DFT results

* ScYCs2Se4 in P-3m1, in the unit cell of Cs2YScS4: vdW-DF3-opt2 m_e* 0.48 mₑ
* Lu2CaS4 in Pnma: r²SCAN m_e* 0.46 mₑ
* Na4GaCl5 in C2/m, +2% biaxial strain in the (001) plane: r²SCAN m_e* 1.52 mₑ
* CdRbClBr2 in P21/m: r²SCAN m_e* 0.41 mₑ